Calculated properties

(10-10)-oriented Rb2SnSi3O9 surface in P63/m; r2SCAN+rVV10; surface semi-local DFT electron affinity (EA): 1.83 eV; VBM depth below vacuum (semi-local functional): 6.72 eV
(010)-oriented Na2InGaGe4N8 surface in P1; r2SCAN+rVV10; surface semi-local DFT electron affinity (EA): 3.23 eV; VBM depth below vacuum (semi-local functional): 5.14 eV
K2LiAlP2 in Ibam, (010) surface; r2SCAN+rVV10; surface semi-local DFT electron affinity (EA): -0.55 eV; VBM depth below vacuum (semi-local functional): 1.84 eV
(110)-oriented Ga2TeSe2 surface in I41md; r2SCAN+rVV10; surface semi-local DFT electron affinity (EA): 3.62 eV; VBM depth below vacuum (semi-local functional): 5.55 eV